1. SrN2 in I4/mmm, gap: HSE06, wavelength: 365, period: 100, width: 30, height: 150: r2SCAN, with independent particles real part of the film's complex refractive index at 365 nm 0.46, film k at 365 nm 0.46
2. RbCr3S5 in C2/m, gap: own, wavelength: 365, period: 100, width: 30, height: 150: r2SCAN, with independent particles real part of the film's complex refractive index at 365 nm 2.79, film k at 365 nm 1.29